Calculated properties

r2SCAN+U run on CdF8Mn2Sr (Cmmm, No. 65) finished: unit cell volume (24 atoms) = 363.4 Å³, volume per atom = 15.14 Å³